Computed values

Compound; Symmetry; Functional; Result
GdTaSi; P4/nmm; DFT-r2SCAN; "nearest neighbours (Ta–Si) 2.71 Å; nearest neighbours (Gd–Si) 2.99 Å"
La6ZnBi2; No. 189; r2SCAN+rVV10; "nearest neighbours (La–Zn) 3.09 Å; nearest neighbours (La–Bi) 3.41 Å"
Na2Mn2TiTe6; No. 12; r2SCAN+rVV10; "nearest neighbours (Ti–Te) 2.76 Å; nearest neighbours (Mn–Te) 2.79 Å; nearest neighbours (Na–Te) 3.17 Å"
C5H4N2O3S2; No. 2; r2SCAN+rVV10; "nearest neighbours (H–N) 1.01 Å; nearest neighbours (C–O) 1.22 Å; nearest neighbours (C–C) 1.37 Å; nearest neighbours (C–S) 1.73 Å"
FeCr2IrO8; No. 65; r2SCAN+U; "nearest neighbours (Cr–O) 1.89 Å; nearest neighbours (Ir–O) 1.92 Å; nearest neighbours (Fe–O) 1.96 Å"
Sr3Al2SnGe; No. 44; DFT-r2SCAN; "nearest neighbours (Al–Al) 2.54 Å; nearest neighbours (Al–Ge) 2.60 Å; nearest neighbours (Al–Sn) 2.69 Å; nearest neighbours (Sr–Al) 3.32 Å; nearest neighbours (Sr–Sn) 3.41 Å"
FrAgGeO3; No. 12; DFT-r2SCAN; "nearest neighbours (Ge–O) 1.73 Å; nearest neighbours (Ag–O) 2.06 Å; nearest neighbours (Fr–O) 3.08 Å"
InTeAt; P21/c; r2SCAN+rVV10; "nearest neighbours (In–Te) 2.80 Å; nearest neighbours (In–At) 2.81 Å"
ScBr3; C2/m; r2SCAN+rVV10; nearest neighbours (Sc–Br) 2.64 Å
MoFe2P12; No. 60; DFT-r2SCAN; "nearest neighbours (Fe–P) 2.15 Å; nearest neighbours (P–P) 2.23 Å; nearest neighbours (Mo–P) 2.48 Å"
SrCuSn4; No. 11; DFT-r2SCAN; "nearest neighbours (Cu–Sn) 2.68 Å; nearest neighbours (Sn–Sn) 3.10 Å; nearest neighbours (Sr–Sn) 3.43 Å"
YPdSn3; No. 65; DFT-r2SCAN; "nearest neighbours (Pd–Sn) 2.53 Å; nearest neighbours (Y–Sn) 3.41 Å"
PdRh3Se8; C2/m; r2SCAN+rVV10; "nearest neighbours (Rh–Se) 2.47 Å; nearest neighbours (Pd–Se) 2.51 Å"
La5MgTe8; No. 82; r2SCAN+rVV10; "nearest neighbours (Mg–Te) 3.02 Å; nearest neighbours (La–Te) 3.21 Å"
C10H6Cl2N2S2; P-1; r2SCAN+rVV10; "nearest neighbours (C–H) 1.08 Å; nearest neighbours (C–N) 1.30 Å; nearest neighbours (C–C) 1.38 Å; nearest neighbours (C–S) 1.73 Å; nearest neighbours (C–Cl) 1.82 Å"
Co2Ni3Pt3; No. 47; DFT-r2SCAN; "nearest neighbours (Ni–Pt) 2.55 Å; nearest neighbours (Co–Ni) 2.56 Å"
Pt7AlSn2; I4/mmm; DFT-r2SCAN; "nearest neighbours (Pt–Sn) 2.71 Å; nearest neighbours (Pt–Al) 2.74 Å; nearest neighbours (Pt–Pt) 2.74 Å"
Tm6WO12; No. 148; DFT-r2SCAN; "nearest neighbours (W–O) 1.93 Å; nearest neighbours (Tm–O) 2.15 Å"
CsTlSbF5; No. 63; DFT-r2SCAN; "nearest neighbours (Sb–F) 1.95 Å; nearest neighbours (Tl–F) 2.86 Å; nearest neighbours (Cs–F) 2.93 Å"
Be4TeO7; No. 216; DFT-r2SCAN; "nearest neighbours (Be–O) 1.62 Å; nearest neighbours (Te–O) 1.92 Å"
LiY4ZnAl2; No. 166; DFT-r2SCAN; "nearest neighbours (Y–Zn) 3.06 Å; nearest neighbours (Y–Al) 3.08 Å; nearest neighbours (Li–Y) 3.17 Å"
LaMnOSe2; No. 12; DFT-r2SCAN; "nearest neighbours (Mn–O) 1.94 Å; nearest neighbours (La–O) 2.41 Å; nearest neighbours (Mn–Se) 2.59 Å"
TaNbPt; Fmm2; DFT-r2SCAN; "nearest neighbours (Ta–Pt) 2.78 Å; nearest neighbours (Nb–Nb) 2.81 Å"
TaZn5; No. 65; DFT-r2SCAN; "nearest neighbours (Zn–Zn) 2.55 Å; nearest neighbours (Ta–Zn) 2.71 Å"
Ca2AlNbO6; No. 87; DFT-r2SCAN; "nearest neighbours (Al–O) 1.89 Å; nearest neighbours (Nb–O) 1.97 Å; nearest neighbours (Ca–O) 2.44 Å"
V5Mn4Fe; P4/mmm; DFT-r2SCAN; "nearest neighbours (V–Fe) 2.57 Å; nearest neighbours (V–Mn) 2.57 Å"
orthorhombic niobyl phosphate; No. 62; DFT-r2SCAN; "nearest neighbours (P–O) 1.52 Å; nearest neighbours (Nb–O) 1.89 Å"
TaCrGa; No. 74; DFT-r2SCAN; "nearest neighbours (Cr–Cr) 2.46 Å; nearest neighbours (Cr–Ga) 2.51 Å; nearest neighbours (Ta–Ga) 2.92 Å"
Fe2PdO; No. 46; DFT-r2SCAN; "nearest neighbours (Fe–O) 1.95 Å; nearest neighbours (Fe–Pd) 2.57 Å"
Mg4Pt5Ga; P4/mmm; DFT-r2SCAN; "nearest neighbours (Pt–Ga) 2.63 Å; nearest neighbours (Mg–Pt) 2.73 Å"
LaPdGe3; No. 107; DFT-r2SCAN; "nearest neighbours (Pd–Ge) 2.47 Å; nearest neighbours (La–Ge) 3.28 Å"
C6H11NO2; No. 14; r2SCAN+rVV10; "nearest neighbours (H–O) 0.99 Å; nearest neighbours (H–N) 1.02 Å; nearest neighbours (C–H) 1.09 Å; nearest neighbours (C–O) 1.24 Å; nearest neighbours (C–N) 1.34 Å"